{"compound": "RhIr₇", "space_group": "No. 225", "method": "MS2", "calculated band gap [eV]": 0.00}
{"compound": "WRu₂Ni", "space_group": "No. 123", "system": "uniaxial strain ∥ [001]: -1%", "method": "MACE-MPA-0 (machine-learned potential)", "softest optical mode frequency at q = 0 (negative if unstable) [cm⁻¹]": 118.3}